Calculated properties

compound  symmetry  method  result
monoclinic CdPbSe₂  C2/m  rev-vdW-DF2  volume of the unit cell 644.6 Å³; number of formula units Z 6
orthorhombic LaZn₂GeC  Cmcm  PET-OMAD-S (machine-learned potential)  unit cell volume 340.3 Å³; number of formula units Z 4
CsInSnCl6  P21/c  HSEsol  volume of the conventional unit cell (36 atoms) 1088 Å³
monoclinic CsB₂PO₆  C2/c  DFT-r2SCAN  unit cell volume 1148 Å³; number of atoms in the cell 80